Calculated properties

Ga3PAsSb (space group P3m1), P3m1 order with 25% unlike pairs
functional: PET-MAD-S 1.6 (machine-learned potential)
stiffness matrix element C44: 34.41 GPa
highest Gamma-point phonon wavenumber of the calculated cell: 360.9 cm-1
configurational energy relative to the ordered P3m1 structure containing 33% unlike pairs: 1.882 meV/atom
Poisson's ratio from the Hill-averaged bulk and shear moduli: 0.243
estimated Vickers hardness (empirical correlation): 5.753 GPa
polycrystalline longitudinal elastic wave velocity v_l: 4.707 km s⁻¹

Hf3Zr3RhSb2 (space group P-62m, #189)
functional: PET-MAD-S 1.6 (machine-learned potential)
stiffness matrix element C44: 65.91 GPa
Poisson's ratio from the Hill-averaged bulk and shear moduli: 0.294
polycrystalline longitudinal elastic wave velocity v_l: 4.326 km s⁻¹
transverse acoustic velocity v_T in polycrystalline form: 2.337 km s⁻¹
Debye temperature from elastic constants: 279.5 K